DFT results

According to r2SCAN meta-GGA, NdBaNaSi$_3$O$_9$ (No. 19) has a m*$_h$,a of 5.9 m_0, a hole effective mass along the b axis of 8.0 m_0 and a m*$_h$,∥c of 23 m_0.

According to r2SCAN meta-GGA, K$_2$TeClF$_5$ (No. 14) has an effective hole mass along the ab-plane normal of 21 m_0.

At the r2SCAN+rVV10 level, Ba$_4$As$_2$S (No. 122) shows a m* of holes parallel to the (001) plane of 0.97 m_0 and a m*$_h$,∥c of 0.99 m_0.

According to r2SCAN meta-GGA, Ta$_2$Al$_2$Sr$_4$Li$_2$ON$_8$ (No. 14) has a hole effective mass along the b axis of 1.7 m_0, an effective hole mass along the ab-plane normal of 2.1 m_0 and a m*$_h$,a of 5.2 m_0.

According to r2SCAN meta-GGA, ZnLiKH$_4$ (No. 173) has a m* of holes parallel to the (001) plane of 3.9 m_0 and a m*$_h$,∥c of 1.5 m_0.

At the r2SCAN meta-GGA level, CrYS$_3$ (No. 62) shows a hole effective mass along the b axis of 0.34 m_0, a m*$_h$,a of 0.51 m_0 and a m*$_h$,∥c of 2.3 m_0.

According to r2SCAN+rVV10, NpFrS$_2$ (No. 194) has a m* of holes parallel to the (001) plane of 0.59 m_0 and a m*$_h$,∥c of 30 m_0.

At the r2SCAN+U level, h-InMnO$_3$ (No. 185) shows a m* of holes parallel to the (001) plane of 5.6 m_0 and a m*$_h$,∥c of 39 m_0.

According to r2SCAN meta-GGA, In3TaO7 (P-1) has a hole mass along an axis tilted 12° from [11$\bar{1}$] of 1.5 m_0, a hole mass along an axis tilted 3° from [1$\bar{1}$0] of 2.5 m_0 and a hole mass along an axis tilted 14° from [011] of 11 m_0.

At the r2SCAN+rVV10 level, BP$_4$S$_3$Br$_3$ (No. 11) shows a hole effective mass at 4° from the normal to the ab plane of 1.6 m_0, a hole effective mass along the b axis of 5.4 m_0 and a valence-band hole effective mass at an angle of 4° to a of 6.4 m_0.

At the r2SCAN+U level, TiMnCa$_2$O$_6$ (No. 14) shows a valence-band hole effective mass at an angle of 5° to a of 4.6 m_0, a hole effective mass along the b axis of 4.8 m_0 and a hole effective mass at 5° from the normal to the ab plane of 6.7 m_0.

At the r2SCAN meta-GGA level, Cd$_2$RuC$_6$N$_6$ (No. 162) shows a m* of holes parallel to the (001) plane of 2.1 m_0 and a m*$_h$,∥c of 1.4 m_0.

At the r2SCAN+U level, VIn$_2$ZnO$_6$ (No. 1) shows a hole mass along an axis tilted 26° from [110] of 3.1 m_0, a hole mass along an axis tilted 19° from [101] of 8.8 m_0 and a hole mass along an axis tilted 18° from [1$\bar{1}$$\bar{1}$] of 11 m_0.

According to r2SCAN+rVV10, PON$_9$ (No. 14) has a m$_h$ at 4° to the (100) plane normal of 7.5 m_0, a hole effective mass along the b axis of 8.1 m_0 and a hole effective mass m$_h$* at 4° from [001] of 23 m_0.

At the r2SCAN+U level, inverse spinel Al$_2$NiO$_4$ (No. 74) shows a hole effective mass along the b axis of 0.62 m_0 and a m*$_h$,∥c of 2.9 m_0.

According to r2SCAN+U, AmGe$_2$VO$_7$ (No. 5) has a hole effective mass at 3° from the normal to the ab plane of 9.7 m_0, a hole effective mass along the b axis of 13 m_0 and a valence-band hole effective mass at an angle of 3° to a of 14 m_0.